DFT results

tetragonal Pt5Ni4Cu [P4/mmm, No. 123], (110) surface plane, 7.6 Å thick by r2SCAN+rVV10 → density of electronic states g(E) within roughly 0.2 eV on either side of the Fermi level 0.841 states/eV per atom, spin polarisation in the vicinity of the Fermi level -48.23 %, maximum atom-resolved spin moment 1.162 μB